First-principles data

formula	case	theory	formation energy with Fermi level at valence band top (charge +3) [eV]	formation energy with Fermi level at valence band top (charge +2) [eV]	formation energy with Fermi level at valence band top (charge +1) [eV]	formation energy with Fermi level at valence band top (charge 0) [eV]	formation energy with Fermi level at valence band top (charge -1) [eV]
monoclinic CaGa₂O₄	substitutional chromium on the gallium site, lattice site 4e (0.24, 0.06, 0.37), growth environment where the defect forms most readily	r²SCAN with HSE06 band edges	-4.38	-3.40	-1.88	1.63	6.30